First-principles data

DFT (r2SCAN) gives La5PdGa4 (space group P4/mmm) a shear modulus of 22.7 GPa, an elastic modulus of 60.2 GPa, a Poisson ratio (ν) of 0.33, a density ρ of 6.80 g cm⁻³, a bulk modulus under hydrostatic loading of 58.5 GPa and an elastic anisotropy index Aᵁ of 0.42.
r²SCAN+U predicts that La2NiRhO6 (space group C2/m) has a shear modulus of 47.6 GPa, an elastic modulus of 131 GPa, a Poisson ratio (ν) of 0.37, a density ρ of 7.27 g cm⁻³, a bulk modulus under hydrostatic loading of 170 GPa and an elastic anisotropy index Aᵁ of 2.7.
DFT (r2SCAN) gives Mg2NiAu4 (space group I4/mmm) a shear modulus of 39.7 GPa, an elastic modulus of 107 GPa, a Poisson ratio (ν) of 0.34, a density ρ of 12.3 g cm⁻³, a bulk modulus under hydrostatic loading of 113 GPa and an elastic anisotropy index Aᵁ of 0.66.
r²SCAN+U gives BaCu3O4 (space group Cmmm) a shear modulus of 41 GPa and an elastic modulus of 107 GPa.
r²SCAN+U gives CaTiW(PO4)3 (space group Cc) a shear modulus of 43.5 GPa, an elastic modulus of 118 GPa, a Poisson ratio (ν) of 0.36, a density ρ of 3.85 g cm⁻³, a bulk modulus under hydrostatic loading of 135 GPa and an elastic anisotropy index Aᵁ of 0.36.
DFT (r2SCAN) gives SrAuTeO6 (space group C2) a shear modulus of 40.8 GPa, an elastic modulus of 107 GPa, a Poisson ratio (ν) of 0.31, a density ρ of 6.38 g cm⁻³, a bulk modulus under hydrostatic loading of 85.6 GPa and an elastic anisotropy index Aᵁ of 0.74.
DFT (r2SCAN) predicts that MgFeTe2 (space group P-3m1) has a shear modulus of 23 GPa and an elastic modulus of 61 GPa.
DFT (r2SCAN) predicts that Gd2ReO5 (space group P4/n) has a shear modulus of 67.2 GPa, an elastic modulus of 175 GPa, a Poisson ratio (ν) of 0.30, a density ρ of 9.18 g cm⁻³, a bulk modulus under hydrostatic loading of 142 GPa and an elastic anisotropy index Aᵁ of 0.11.
DFT (r2SCAN) gives YSb3S6 (space group P2_1/m) a shear modulus of 17 GPa and an elastic modulus of 42 GPa.
r²SCAN+rVV10 predicts that Sn5Se7 (space group C2/m) has a shear modulus of 18.4 GPa, an elastic modulus of 47.1 GPa, a Poisson ratio (ν) of 0.28, a density ρ of 5.94 g cm⁻³, a bulk modulus under hydrostatic loading of 32.9 GPa and an elastic anisotropy index Aᵁ of 0.76.
r²SCAN+U gives MnW(PO4)2 (space group P2_1/m) a shear modulus of 32.7 GPa, an elastic modulus of 81.2 GPa, a Poisson ratio (ν) of 0.24, a density ρ of 4.85 g cm⁻³, a bulk modulus under hydrostatic loading of 50.2 GPa and an elastic anisotropy index Aᵁ of 1.0.
DFT (r2SCAN) predicts that Mg4RhAg3 (space group Im-3m) has a shear modulus of 26 GPa and an elastic modulus of 71 GPa.